r2SCAN+rVV10 run on BiGaSe in P3m1 finished: partial DOS of Bi 6s states at E_F per eV and Bi atom = 0.017, partial DOS of Bi 6p states at E_F per eV and Bi atom = 0.42, partial DOS of Ga 4s states at E_F per eV and Ga atom = 0.002, partial DOS of Ga 4p states at E_F per eV and Ga atom = 0.015, partial DOS of Se 4p states at E_F per eV and Se atom = 0.017
r2SCAN+U run on FrMn2P6O18 in C2/m finished: partial DOS of Mn 3d states at E_F per eV and Mn atom = 0.78, partial DOS of P 3p states at E_F per eV and P atom = 0.009, partial DOS of O 2p states at E_F per eV and O atom = 0.049
r2SCAN+U run on Y2FeO5 in Pnma finished: partial DOS of Y 4d states at E_F per eV and Y atom = 0.006, partial DOS of Fe 3d states at E_F per eV and Fe atom = 0.086, partial DOS of O 2p states at E_F per eV and O atom = 0.076
r2SCAN run on Au5Ga4 in I4/m finished: partial DOS of Au 5d states at E_F per eV and Au atom = 0.090, partial DOS of Ga 4s states at E_F per eV and Ga atom = 0.10, partial DOS of Ga 4p states at E_F per eV and Ga atom = 0.41
r2SCAN run on Ti2MnNiRh2Al2 in P-4m2 finished: partial DOS of Ti 3d states at E_F per eV and Ti atom = 0.33, partial DOS of Mn 3d states at E_F per eV and Mn atom = 0.38, partial DOS of Ni 3d states at E_F per eV and Ni atom = 0.72, partial DOS of Rh 4d states at E_F per eV and Rh atom = 0.28, partial DOS of Al 3p states at E_F per eV and Al atom = 0.17
r2SCAN run on YAlB4 in Cmmm finished: partial DOS of Y 4d states at E_F per eV and Y atom = 0.27, partial DOS of Al 3p states at E_F per eV and Al atom = 0.041, partial DOS of B 2p states at E_F per eV and B atom = 0.075
r2SCAN run on Y6AsP2S3 in C2/m finished: partial DOS of Y 4d states at E_F per eV and Y atom = 0.52, partial DOS of As 4s states at E_F per eV and As atom = 0.004, partial DOS of As 4p states at E_F per eV and As atom = 0.089, partial DOS of P 3p states at E_F per eV and P atom = 0.069, partial DOS of S 3p states at E_F per eV and S atom = 0.071
r2SCAN run on La2NiRh4Sb3 in P-4m2 finished: partial DOS of La 5d states at E_F per eV and La atom = 0.55, partial DOS of La 4f states at E_F per eV and La atom = 0.069, partial DOS of Ni 3d states at E_F per eV and Ni atom = 1.41, partial DOS of Rh 4d states at E_F per eV and Rh atom = 0.64, partial DOS of Sb 5s states at E_F per eV and Sb atom = 0.017, partial DOS of Sb 5p states at E_F per eV and Sb atom = 0.31
r2SCAN run on Mg2AgAu in P4/mmm finished: partial DOS of Ag 4d states at E_F per eV and Ag atom = 0.026, partial DOS of Au 5d states at E_F per eV and Au atom = 0.043
r2SCAN run on ScGa in I41/amd finished: partial DOS of Sc 3d states at E_F per eV and Sc atom = 1.08, partial DOS of Ga 4s states at E_F per eV and Ga atom = 0.013, partial DOS of Ga 4p states at E_F per eV and Ga atom = 0.29
r2SCAN run on Y3CuGa12 in P4/mmm finished: partial DOS of Y 4d states at E_F per eV and Y atom = 0.37, partial DOS of Cu 3d states at E_F per eV and Cu atom = 0.086, partial DOS of Ga 4s states at E_F per eV and Ga atom = 0.072, partial DOS of Ga 4p states at E_F per eV and Ga atom = 0.19
r2SCAN run on Ir2MoGa in P4/mmm finished: partial DOS of Ir 5d states at E_F per eV and Ir atom = 0.27, partial DOS of Mo 4d states at E_F per eV and Mo atom = 0.64, partial DOS of Ga 4s states at E_F per eV and Ga atom = 0.019, partial DOS of Ga 4p states at E_F per eV and Ga atom = 0.092
r2SCAN run on BaZn6Ga12 in R-3m finished: partial DOS of Ba 5d states at E_F per eV and Ba atom = 0.26, partial DOS of Zn 3d states at E_F per eV and Zn atom = 0.012, partial DOS of Ga 4s states at E_F per eV and Ga atom = 0.087, partial DOS of Ga 4p states at E_F per eV and Ga atom = 0.32
r2SCAN run on Cu5GaSi in Cmcm finished: partial DOS of Cu 3d states at E_F per eV and Cu atom = 0.088, partial DOS of Ga 4s states at E_F per eV and Ga atom = 0.051, partial DOS of Ga 4p states at E_F per eV and Ga atom = 0.45, partial DOS of Si 3p states at E_F per eV and Si atom = 0.30
r2SCAN run on LaFe4Al in Cmmm finished: partial DOS of La 5d states at E_F per eV and La atom = 0.43, partial DOS of La 4f states at E_F per eV and La atom = 0.063, partial DOS of Fe 3d states at E_F per eV and Fe atom = 0.59, partial DOS of Al 3p states at E_F per eV and Al atom = 0.21
r2SCAN run on Sr2Pd in Pnma finished: partial DOS of Sr 4d states at E_F per eV and Sr atom = 0.37, partial DOS of Pd 4d states at E_F per eV and Pd atom = 0.065